Computed values

We ran PBEsol+U on NaEuAsS4 (Ama2) (remark: without LO-TO splitting) and found that its highest Γ-point phonon frequency is 414 cm^-1.
When Pb4ZnCuO6 (C2/m) is calculated with PBEsol, the lowest Γ-point phonon frequency excluding acoustic modes (imaginary reported as negative) is -140.7 cm^-1.